At the r2SCAN meta-GGA level, Nb8Ga (Fmmm) shows a cell volume V (36 atoms) of 638.3 Å³. According to r2SCAN meta-GGA, ErRhGe (Pnma) has a volume of the conventional unit cell of 218.4 Å³ and a number of atoms in the cell of 12.